First-principles data

* IrPd4Zn5 [P4/mmm]: PBEsol cell volume 136.5 Å³, number of formula units Z 1
* CsLiPdF6 [P312, no. 149]: PBEsol cell volume (Z = 1) 157.2 Å³
* UO3 [Pm-3m, no. 221]: r2SCAN+rVV10 cell volume 70.60 Å³, number of atoms in the cell 4
* NdRuO3 [Pm-3m, no. 221]: PBE cell volume 62.02 Å³, number of atoms in the cell 5